Calculated properties

compound, symmetry, theory, remark, result
Mn2Fe3Al4, P-3m1, DFT (PBEsol), the magnetic order is undecided, "site magnetic moment (max.) 1.66 μ_B; magnetisation μ0M 0.00 T; abs(P(EF)) 0.00 %; lowest energy among non-FM spin configurations, referenced to FM -1 meV per magnetic atom"
Zr4V3CrAs4, "P2_1/m, no. 11", r2SCAN meta-GGA, -, "site magnetic moment (max.) 2.92 μ_B; magnetisation μ0M 0.00 T; abs(P(EF)) 0.00 %; lowest energy among non-FM spin configurations, referenced to FM -70 meV per magnetic atom"
LuMnCoSi2, "P4/nmm, no. 129", r2SCAN meta-GGA, the magnetic order is undecided, "site magnetic moment (max.) 2.29 μ_B; magnetisation μ0M 0.34 T; abs(P(EF)) 5 %; lowest energy among non-FM spin configurations, referenced to FM 1 meV per magnetic atom"
TaV2C3, "P-3m1, no. 164", r2SCAN meta-GGA, -, "site magnetic moment (max.) 0.41 μ_B; magnetisation μ0M 0.00 T; abs(P(EF)) 0.00 %; lowest energy among non-FM spin configurations, referenced to FM -7 meV per magnetic atom"
Mn3Co2, "R-3m, no. 166", r2SCAN meta-GGA, -, "site magnetic moment (max.) 3.41 μ_B; magnetisation μ0M 0.00 T; abs(P(EF)) 0.00 %; lowest energy among non-FM spin configurations, referenced to FM -64 meV per magnetic atom"
GeRu2O7, "C222_1, no. 20", r²SCAN+rVV10, -, site magnetic moment (max.) 1.05 μ_B; magnetisation μ0M 0.00 T
Li2VO2, "P-3m1, no. 164", r2SCAN meta-GGA, -, "site magnetic moment (max.) 2.15 μ_B; magnetisation μ0M 0.00 T; lowest energy among non-FM spin configurations, referenced to FM -219 meV per magnetic atom"
Fe6CoAu2, "Immm, no. 71", r2SCAN meta-GGA, -, "site magnetic moment (max.) 3.03 μ_B; magnetisation μ0M 1.90 T; abs(P(EF)) 47 %; lowest energy among non-FM spin configurations, referenced to FM 48 meV per magnetic atom"
Mn5(TeO3)4Cl2, "P2_1/c, no. 14", r²SCAN+U+rVV10, the magnetic order is undecided, "site magnetic moment (max.) 4.24 μ_B; magnetisation μ0M 0.16 T; lowest energy among non-FM spin configurations, referenced to FM -15 meV per magnetic atom"
AlMo5O9, "P-3, no. 147", r²SCAN+U, -, "site magnetic moment (max.) 1.71 μ_B; lowest energy among non-FM spin configurations, referenced to FM -252 meV per magnetic atom"
1T-VSe2, -, r²SCAN+rVV10, the magnetic order is undecided, "site magnetic moment (max.) 1.23 μ_B; magnetisation μ0M 0.20 T; abs(P(EF)) 83 %; lowest energy among non-FM spin configurations, referenced to FM 3.2 meV per magnetic atom"
NaV2O4, "Pmmn, no. 59", r2SCAN meta-GGA, the magnetic order is undecided, "site magnetic moment (max.) 1.21 μ_B; magnetisation μ0M 0.42 T; lowest energy among non-FM spin configurations, referenced to FM 0.0 meV per magnetic atom"